r²SCAN+rVV10 shifted to the HSE06 gap gives LiBaNpSe3 (Cmcm) a computed onset above band gap of 0.43 eV, an onset of direct absorption at 10 per μm of 2.54 eV, a direct absorption at 589 nm of 3.2 per μm and an efficiency of an ideal solar cell 0.5 μm thick by direct absorption of 22.9 %.

r2SCAN gives the (2 1 0) surface plane of barite-type BaSeO4 (atoms: as cut) a surface semilocal ionisation energy of 7.61 eV and a surface semilocal electron affinity of 2.74 eV.

r2SCAN gives Ca2AgAl2 (C2/m) (remark: metallic, and in good metals electrons carry most of the heat) a bulk over shear modulus of 2.22, a longitudinal sound speed of 4.87 km/s, a transverse sound speed of 2.58 km/s, a mean sound speed of 2.89 km/s, a Debye temperature of 295 K and a minimum lattice thermal conductivity of 0.66 W/(m K).

r²SCAN+rVV10 shifted to the HSE06 gap predicts that In2SnSe5 (P1) has a refractive index at long wavelengths of 2.60, an electronic permittivity of 6.76, a refractive index at 589 nm of 2.98, a birefringence at long wavelengths of 0.313, a birefringence at 589 nm of 0.398 and an onset of direct absorption at 1 per μm of 1.84 eV.

r2SCAN gives Ba2GaF8 (P-1) a volume of 14.7 Å³ per atom.

HSE06 gives the (0 0 1) surface plane of SrSn2Se3 (Immm) (outermost layer half a plane of SrSe, subsurface SnSe, from the bulk band edges) a surface ionization energy of 3.03 eV.

r²SCAN+U gives FeO (C2/c) a shear modulus of 63 GPa and a Young's modulus of 167 GPa. Measurements on FeO (cubic, Fm-3m) find a shear modulus of 46.8 GPa (single crystal, isotropic average from single-crystal constants, nonstoichiometric wüstite, zero-pressure value of linear fit, GHz ultrasonic interferometry).

r2SCAN gives BaMo4N6 (Pmm2) a bulk modulus of 208 GPa.